{"compound": "amorphous Zr51Pb49 oxide", "method": "r2SCAN+rVV10", "remark": "a learned potential made the glass; this method failed its lab check; its conductivities tend to be low", "harmonic Allen-Feldman heat conductivity at 300 K [W/(m K)]": 0.522, "thermal diffusivity (300 K) [mm²/s]": 0.263}
{"compound": "Si₀.₆₅Zn₀.₃₅O₁.₆₅ glass", "method": "r2SCAN+rVV10", "remark": "a learned potential made the glass; this method failed its lab check; its conductivities tend to be low", "harmonic Allen-Feldman heat conductivity at 300 K [W/(m K)]": 0.732, "thermal diffusivity (300 K) [mm²/s]": 0.382}
{"compound": "As₃₀Ge₂₄Se₂₀Te₂₆ glass", "method": "r2SCAN+rVV10", "remark": "a learned potential made the glass; this method failed its lab check; its conductivities tend to be low", "harmonic Allen-Feldman heat conductivity at 300 K [W/(m K)]": 0.146, "thermal diffusivity (300 K) [mm²/s]": 0.111}
{"compound": "W₀.₄Pb₀.₂₂Te₀.₃₈O₂.₁₈ glass", "method": "r2SCAN+rVV10", "remark": "a learned potential made the glass; this method failed its lab check; its conductivities tend to be low", "harmonic Allen-Feldman heat conductivity at 300 K [W/(m K)]": 0.418, "thermal diffusivity (300 K) [mm²/s]": 0.213}